formula  space group  method  phonon-limited electron mean free path at 300 K [nm]  phonon-limited electrical resistivity at 300 K [μΩ cm]
tetragonal LuFe$_4$Al$_8$  I4/mmm  phonons alone in PBEsol, with the spins held in order, at 300 K  10.4  21.50